a calculation of effective masses (r²SCAN on HSE06's structure, without spin-orbit coupling) run on orthorhombic perovskite InBiO3 [Pna21, no. 33] finished: mean hole mass in r2SCAN = 3.37 mₑ, density-of-states mass of the electrons = 2.02 mₑ, electron mass in the lightest direction = 0.79 mₑ, electron mass in the heaviest direction = 2.36 mₑ, electrons' distance to the next band at their edge = 0.16 eV, density-of-states mass of the holes = 8.69 mₑ